Compound	Space group	Case	Theory	ΔEf(q = +1) with the Fermi energy at the VBM [eV]	ΔEf(q = 0) with the Fermi energy at the VBM [eV]
In6S7	P21/m	Cl on S's site, site 2e at 0.83 0.25 0.97, in the growth that favours it most	r²SCAN with HSE06 band edges	-0.15	0.66